[DFT-PBEsol] SrPt3P (I4mm): unit cell volume = 178.4 Å³, number of formula units Z = 2, volume per atom = 17.84 Å³
[DFT (r2SCAN)] LaNbO₄ (lanthanum niobate) (P3₁21, no. 152): unit cell volume = 347.9 Å³, number of formula units Z = 3
[DFT-PBEsol] Mg₂ZnAl (P4mm, no. 99): unit cell volume (Z = 1) = 73.67 Å³
[DFT (r2SCAN)] PbCd₃SSe₃ (Pmm2, no. 25): unit cell volume = 242.8 Å³, number of atoms in the cell = 8, volume per atom = 30.35 Å³
[hybrid DFT (HSE06)] Gd₃RbNa₂S₆ (C2/m, no. 12): unit cell volume = 609.1 Å³, number of atoms in the cell = 24
[DFT (r2SCAN)] MgZn₂SSe₂ (Immm, no. 71): unit cell volume (Z = 2) = 221.5 Å³
[DFT (r2SCAN)] K₄HgP₂ (R3̄m, no. 166): unit cell volume (hexagonal axes, Z = 3) = 751.2 Å³
[WC] Pt₂CdGa (P4/mmm, no. 123): unit cell volume = 62.91 Å³, number of atoms in the cell = 4